Q: What does PET-OMat-S (machine-learned potential) give for CsY2Br7 [Cmmm, orthorhombic]?
A: The cell volume V (Z = 2) is 743.4 Å³ and the volume per atom is 37.17 Å³.

Task: estimate the MACE-MPA-0 (machine-learned potential) result for HfTi2Fe3Rh3Ga3 [Imm2, orthorhombic].
Answer: volume of the conventional unit cell (Z = 2) 331.5 Å³

Task: estimate the Stillinger-Weber (force field) result for Zn3S2Te [P3m1, trigonal].
Answer: volume of the conventional unit cell 137.3 Å³, number of formula units Z 1 and volume per atom 22.89 Å³

Q: What does HSE06 give for YZr3 [P-6m2, hexagonal]?
A: The volume of the unit cell (Z = 1) is 101.8 Å³ and the volume per atom is 25.45 Å³.

Task: estimate the PET-MAD-S 1.6 (machine-learned potential) result for BaMgHg2Al2 [P-3m1, trigonal].
Answer: volume of the conventional unit cell (Z = 1) 149.5 Å³ and volume per atom 24.91 Å³

Q: What does PET-OMat-S (machine-learned potential) give for Na3AuSe2 [R-3c, rhombohedral]?
A: The unit cell volume (hexagonal axes, Z = 6) is 964.3 Å³.

Q: What does r2SCAN+rVV10 give for Ag5Br4Cl2 [C2/m, monoclinic]?
A: The volume of the unit cell is 551.5 Å³ and the number of atoms in the cell is 22.

Q: What does r²SCAN give for Hf2ZrPd4Sb4 [Pm, monoclinic]?
A: The volume of the conventional unit cell (11 atoms) is 229.0 Å³.